{"formula": "cubic Laves phase Al2La", "xc": "DFT (r2SCAN)", "Poisson's ratio (Hill average)": 0.216, "longitudinal speed of sound in a polycrystal [km/s]": 5.348, "transverse speed of sound in a polycrystal [km/s]": 3.220, "elastic Debye temperature [K]": 376.4, "measured": "Debye temperature 374 K (cubic Laves)"}
{"formula": "ZnMg2BaSi", "sg": "I4mm, No. 107", "xc": "DFT (r2SCAN)", "reflectance (450 nm) [%]": 50, "reflectance (550 nm) [%]": 53, "reflectance (633 nm) [%]": 57, "reflectance (650 nm) [%]": 57}
{"formula": "Er2O2(CN2)", "sg": "P-3m1", "case": "holes", "xc": "hybrid DFT (HSE06)", "highest power factor over relaxation time (300 K) [×10¹⁰ W/(m K² s)]": 19, "highest power factor over relaxation time (600 K) [×10¹⁰ W/(m K² s)]": 37, "highest power factor over relaxation time (900 K) [×10¹⁰ W/(m K² s)]": 52}
{"formula": "Pd2Ba3As2", "sg": "Immm, No. 71", "xc": "r²SCAN+rVV10", "resistivity times mean free path along worst axis [×10⁻¹⁶ Ω m²]": 307}